Computed values

We ran r2SCAN with HSE06 band edges on ZrRu on AlGaSb2(001) (remark: this method failed its lab check) and found that its n-type SBH is 0.54 eV and its p-type SBH is 0.31 eV.
When a (010)-oriented surface of BaV2O6 (P2_1/c) (10.6 Å slab) is calculated with HSE06, the VBM depth below vacuum is 7.46 eV.
When Zr2Co2Ir2ZnAl (P-4m2) is calculated with r²SCAN, the formation enthalpy is -0.66 eV/atom.
When a substitutional Br impurity at the Se site (Br_Se) in rock-salt PbSe (Fm-3m) (substitution level 1/16) is calculated with r2SCAN+rVV10+SOC (remark: doubtful: it includes the strain energy of another functional's geometry), the substitution energy E_sub is -0.29 eV.